crystal	symmetry	theory	remark	result
tetragonal In₂GeTe	#122	DFT (r2SCAN)	-	unit cell volume 524.0 Å³; number of formula units Z 4; volume per atom 32.75 Å³
rhombohedral PdAl	#166	MACE-MPA-0 (machine-learned potential)	-	unit cell volume (hexagonal axes, 6 atoms) 86.12 Å³
monoclinic Zr₄Co₄AlGa	#12	DFT (r2SCAN)	-	unit cell volume 315.0 Å³; number of formula units Z 2
monoclinic ScCu₃Ga₂O₆	#12	DFT (PBEsol)	-	unit cell volume 274.7 Å³; number of atoms in the cell 24
wurtzite GaAs	P63mc	DFT (PBEsol)	-	unit cell volume 92.07 Å³; number of formula units Z 2
iseite (Mn₂Mo₃O₈)	-	revPBE+D3	D3 may have made this false	unit cell volume (26 atoms) 294.1 Å³; volume per atom 11.31 Å³
Nb12O29	C2/m	DFT (r2SCAN)	-	unit cell volume (82 atoms) 1154 Å³
orthorhombic Cs₂Pt₃Se₄	#69	DFT (r2SCAN)	-	unit cell volume (Z = 4) 1077 Å³; volume per atom 29.92 Å³